First-principles data

Y2MnPt3Si4 (P-4m2, No. 115) was studied in r2SCAN meta-GGA, where its spin-wave bandwidth equals 109 meV.
KNaIrBr6 (P312, No. 149) was studied in r2SCAN meta-GGA, where its spin-wave bandwidth equals 106 meV.
Within r2SCAN meta-GGA, K2IrBr2Cl4 (I4/mmm, No. 139) is found to have a spin-wave bandwidth of 150 meV.